Calculated properties

## tetragonal OsCuAl (P4/nmm, no. 129)
DFT-PBEsol results
conventional cell volume: 78.26 Å³
number of formula units Z: 2

## tetragonal Pd5Ni (P4/mmm, no. 123)
PET-OMat-S (machine-learned potential) results
unit cell volume: 87.63 Å³
number of atoms in the cell: 6

## Al2NP (P3m1)
PBE+D3(BJ) results
volume of the unit cell (Z = 1): 59.97 Å³

## orthorhombic Sr2PtAu (Amm2, no. 38)
DFT (r2SCAN) results
unit cell volume (8 atoms): 222.3 Å³
volume per atom: 27.78 Å³